Simulation summary

- V$_{5}$CrC$_{4}$ (Cm): DFT-PBEsol unit cell volume 189.1 Å³, number of formula units Z 2
- SrCoZnP (P4/nmm): DFT-PBEsol unit cell volume (8 atoms) 153.6 Å³
- WMo$_{6}$ (I4/mmm): EAM (force field) unit cell volume (Z = 2) 219.8 Å³
- Li$_{2}$Ca$_{2}$Br$_{3}$Cl$_{3}$ (P1): DFT-PBEsol unit cell volume 250.0 Å³, number of formula units Z 1, volume per atom 25.00 Å³
- Cd$_{3}$PbTe$_{4}$ (Pm-3m): PET-MAD-S 1.6 (machine-learned potential) unit cell volume (8 atoms) 239.8 Å³
- Li$_{2}$TiN$_{2}$ (P-3m1): optB86b-vdW unit cell volume (Z = 1) 43.75 Å³, volume per atom 8.750 Å³
- Cs$_{2}$CdSn$_{3}$Se$_{8}$ (P2$_{1}$2$_{1}$2$_{1}$): rVV10 unit cell volume (Z = 4) 1911 Å³
- orthorhombic I (Cmce): r2SCAN0 unit cell volume 358.0 Å³, number of atoms in the cell 8, volume per atom 44.75 Å³